Simulation summary

Calculations on the (10-10) surface of TlInS2-III (P63/mmc) with r²SCAN+rVV10 yield a surface energy of 0.49 J/m².

With hybrid DFT (HSE06), we obtain for the (10-10) surface of LaNiIn (P-62m) (19.2 Å film) (remark: doubtful: it includes the strain energy of another functional's geometry) a surface energy of 1.11 J/m².

With DFT (r2SCAN), we obtain for the (2 2 1) facet of LiBaLaIrO6 (F-43m) (remark: perhaps lowered by a distortion) a surface energy of 0.81 J/m².

Calculations on the (1 1 0) facet of WPt5Cu4 (P4/mmm) (film thickness 7.8 Å) with r²SCAN+SOC (remark: doubtful: it includes the strain energy of another functional's geometry) yield a surface energy of 2.21 J/m².

With r²SCAN+rVV10, we obtain for the (10-13) facet of CdCl2 (P-3m1) a surface energy of 0.26 J/m².

Calculations on the (1 1 0) facet of Na5WO4N (Cmc21) (outermost layer NaO, subsurface NaO and NaWO) with DFT (r2SCAN) yield a surface energy of 0.77 J/m².

With DFT (r2SCAN), we obtain for the (1 0 3) facet of Cu2TeS (P-4m2) a surface energy of 0.40 J/m².

Calculations on the (11-20) facet of BaAuSn (P-6m2) (film thickness 12.2 Å) with DFT (r2SCAN) yield a surface energy of 0.70 J/m².

Calculations on the (1 0 0) facet of C15 Laves phase BaPt2 (outermost layer half a layer of Pt, subsurface Ba) with DFT (r2SCAN) yield a surface energy of 0.94 J/m².

Calculations on the (0 1 1) facet of NiSb2F12 (P-1) (outermost layer F, subsurface F and F) with r²SCAN+U+rVV10 yield a surface energy of 0.31 J/m².

With r²SCAN+rVV10, we obtain for the (110) surface of LiAg2SbS4 (I-4) a surface energy of 0.50 J/m².

With r²SCAN+rVV10, we obtain for the (01-12) facet of CuNbF6 (R-3) a surface energy of 0.27 J/m².

Calculations on the (1 1 -1) facet of KNiTiS3 (P21/m) with DFT (r2SCAN) yield a surface energy of 0.44 J/m².

With SevenNet-l3i5 (machine-learned potential), we obtain for the (0 0 1) facet of Cs4CaF5 (I4/m) (film thickness 4.5 Å) a surface energy of 0.08 J/m².

With r²SCAN+rVV10, we obtain for the (0 1 0) facet of Sr3SbP (Pnma) (outermost layer half a layer of SrSb, subsurface Sr) a surface energy of 1.01 J/m².

With r²SCAN+rVV10, we obtain for the (130) surface of ZnBr2 (Ibam) a surface energy of 0.11 J/m².